DFT results

Crystal & Space group & Theory & Result \\
\hline
triclinic rubidium sodium vanadium oxide RbNa$_{2}$V$_{3}$O$_{9}$ & P$\bar{1}$ & PBE+U & unit-cell volume 489.0 Å³; number of formula units Z 2; volume per atom 16.30 Å³ \\
tetragonal K$_{2}$TeCl$_{2}$F$_{4}$ & I4/mmm & r²SCAN+rVV10 & unit-cell volume 424.1 Å³; number of formula units Z 2 \\
SnPbSSe & P3m1 & rev-vdW-DF2 & unit-cell volume (4 atoms) 133.5 Å³; volume per atom 33.37 Å³ \\
NdPt2Ge2 & I4/mmm & r²SCAN+rVV10 & unit-cell volume 188.5 Å³; number of formula units Z 2 \\
Ru2VO6 & Pc & r²SCAN+U & unit-cell volume 368.3 Å³; number of atoms in the cell 36; volume per atom 10.23 Å³ \\
rhombohedral Ta$_{3}$CdP$_{2}$S$_{2}$ & R$\bar{3}$m & r2SCAN & unit-cell volume (hexagonal axes, Z = 3) 438.0 Å³ \\
orthorhombic barium strontium sulfide BaSr$_{2}$S$_{3}$ & Immm & PBEsol & unit-cell volume (Z = 2) 340.1 Å³ \\
C15 LaRu$_{2}$ & Fd$\bar{3}$m & revPBE & unit-cell volume 465.8 Å³; number of formula units Z 8; volume per atom 19.41 Å³ \\
monoclinic LiSi(HF$_{2}$)F$_{4}$ & C2/c & r²SCAN+rVV10 & unit-cell volume 416.9 Å³; number of atoms in the cell 36 \\
orthorhombic bismuth cobalt gallium oxide BiCo$_{2}$GaO$_{5}$ & Cmcm & r²SCAN+U+rVV10 & unit-cell volume (Z = 4) 396.0 Å³ \\
monoclinic In$_{5}$PAs$_{2}$Sb$_{2}$ & Cm & PBEsol & unit-cell volume 600.5 Å³; number of formula units Z 2 \\
orthorhombic cesium zinc aluminum arsenide CsZnAlAs$_{2}$ & Cmme & r²SCAN+rVV10 & unit-cell volume (20 atoms) 562.4 Å³ \\